* PdSe2F (C2221, #20), +3% uniaxial strain along [100]: PBEsol+DMFT electronic specific heat coefficient C_el/T 4.648 mJ/(mol K²)
* MoPt2Cu (P4/mmm), (110) surface, 5.8 Å film: PBEsol+DMFT electronic specific heat coefficient C_el/T 7.936 mJ/(mol K²)
* Mo2N (Pnnm): PBEsol+DMFT electronic specific heat coefficient C_el/T 5.259 mJ/(mol K²)
* PdNi2Sn4 (R-3m, #166), (0001) slab, 8.9 Å film: PBEsol+DMFT electronic specific heat coefficient C_el/T 10.465 mJ/(mol K²)
* Mn2AlB2 MAB phase, +2% biaxial strain in the (001) plane: PBEsol+DMFT electronic specific heat coefficient C_el/T 20.220 mJ/(mol K²)
* Ti2CoAl5 (P4/mmm, #123), at 1.5 GPa: PBEsol+DMFT electronic specific heat coefficient C_el/T 20.240 mJ/(mol K²)
* Sc5RhAu4 (P4/mmm, #123): PBEsol+DMFT electronic specific heat coefficient C_el/T 16.46 mJ/(mol K²)
* RhNiCu4 (P4/mmm), (110) surface, 3.6 Å film: PBEsol+DMFT electronic specific heat coefficient C_el/T 37.398 mJ/(mol K²)
* Ni5As (C2/m, #12): PBEsol+DMFT electronic specific heat coefficient C_el/T 23.976 mJ/(mol K²)
* Ag5NiSn2 (R3m, #160): PBEsol+DMFT electronic specific heat coefficient C_el/T 8.000 mJ/(mol K²)
* Rh2CuAl (Fm-3m, #225): PBEsol+DMFT electronic specific heat coefficient C_el/T 8.852 mJ/(mol K²)
* ThCr2Si2-type SrCo2Si2: PBEsol+DMFT electronic specific heat coefficient C_el/T 5.480 mJ/(mol K²)
* Ca2Co2SnSi (P4mm, #99), 1 + 1 superlattice: PBEsol+DMFT electronic specific heat coefficient C_el/T 15.444 mJ/(mol K²)
* NiTe (R-3m, #166): PBEsol+DMFT electronic specific heat coefficient C_el/T 4.028 mJ/(mol K²)
* NaTiHfTe4 (Cm, #8): PBEsol+DMFT electronic specific heat coefficient C_el/T 14.154 mJ/(mol K²)
* CaRh2TlGe (I4mm, #107), at 5 GPa: PBEsol+DMFT electronic specific heat coefficient C_el/T 4.680 mJ/(mol K²)